Computed values

At the DFT (PBE) level, α-ZrSi (Pnma) shows a unit-cell volume of 141.7 Å³ and a number of formula units Z of 4. At the PET-OMat-S (machine-learned potential) level, Ti4Ni7Ge6 (Im-3m) shows a unit-cell volume of 459.3 Å³, a number of atoms in the cell of 34 and a volume per atom of 13.51 Å³. According to DFT-LDA, CoCuSn2 (I-4m2) has a unit-cell volume (8 atoms) of 126.3 Å³ and a volume per atom of 15.79 Å³. According to DFT (PBEsol), CdK2GeS4 (No. 82) has a unit-cell volume (16 atoms) of 423.0 Å³. At the DFT (r2SCAN) level, SnAlCuS4 (No. 74) shows a unit-cell volume (28 atoms) of 531.2 Å³ and a volume per atom of 18.97 Å³. According to DFT (r2SCAN), BaGeSi (No. 47) has a unit-cell volume (Z = 2) of 168.8 Å³ and a volume per atom of 28.14 Å³. According to DFT (r2SCAN), AlHgY2 (No. 123) has a unit-cell volume (Z = 1) of 98.05 Å³. According to MACE-MPA-0 (machine-learned potential), ZnCdS2 (No. 187) has a unit-cell volume of 90.69 Å³, a number of formula units Z of 1 and a volume per atom of 22.67 Å³. According to DFT (r2SCAN), GeSi3 (No. 115) has a unit-cell volume of 82.77 Å³, a number of formula units Z of 1 and a volume per atom of 20.69 Å³. At the vdW-DF2 level, Sn2CaSrS4 (No. 10) shows a unit-cell volume of 219.6 Å³ and a number of formula units Z of 1. At the r2SCAN+rVV10 level, C7H5Cl2NO2 (P212121) shows a unit-cell volume (Z = 4) of 786.8 Å³. According to DFT (r2SCAN), TcTi11Pb12O35F (No. 42) has a unit-cell volume of 3223 Å³, a number of atoms in the cell of 240 and a volume per atom of 13.43 Å³. At the hybrid DFT (HSE06) level, Nb2Ru (P4/mmm) shows a unit-cell volume (6 atoms) of 97.85 Å³. At the DFT (r2SCAN) level, GaAlInP3 (No. 8) shows a unit-cell volume of 534.8 Å³ and a number of atoms in the cell of 24. According to DFT (r2SCAN), RuSi (No. 14) has a unit-cell volume of 103.3 Å³, a number of atoms in the cell of 8 and a volume per atom of 12.91 Å³. At the TM level, VNi (P4/mmm) shows a unit-cell volume (2 atoms) of 23.22 Å³ and a volume per atom of 11.61 Å³.